Computed values

Calculations on CrGaMgO4 in P4_122, no. 91 with r²SCAN+U yield a per-atom electron population of the occupied Ga(4s) states of 0.5, a centre of gravity of the occupied Ga 4s states with respect to the top of the valence band of -6.37 eV, a per-atom electron population of the occupied Ga(4p) states of 0.8, a centre of gravity of the occupied Ga 4p states with respect to the top of the valence band of -4.36 eV, a per-atom electron population of the occupied Cr(3d) states of 4.1 and a centre of gravity of the occupied Cr 3d states with respect to the top of the valence band of -1.99 eV.
With r²SCAN+U+rVV10, we obtain for MnCuK2Br6 in I4/m, no. 87 a per-atom electron population of the occupied Br(4p) states of 5.6 and a centre of gravity of the occupied Br 4p states with respect to the top of the valence band of -2.36 eV.
Calculations on TaSrO3 in P4/mbm, no. 127 with DFT-r2SCAN yield a per-atom electron population of the occupied Ta(5d) states of 2.9, a centre of gravity of the occupied Ta 5d states with respect to the Fermi energy of -5.99 eV, a per-atom electron population of the occupied O(2p) states of 5.1 and a centre of gravity of the occupied O 2p states with respect to the Fermi energy of -6.88 eV.
With DFT-r2SCAN, we obtain for RhNiMgSc in P4mm, no. 99 a per-atom electron population of the occupied Sc(3d) states of 1.9, a centre of gravity of the occupied Sc 3d states with respect to the Fermi energy of -2.34 eV, a per-atom electron population of the occupied Ni(3d) states of 9.0, a centre of gravity of the occupied Ni 3d states with respect to the Fermi energy of -1.80 eV, a per-atom electron population of the occupied Rh(4d) states of 8.6 and a centre of gravity of the occupied Rh 4d states with respect to the Fermi energy of -2.57 eV.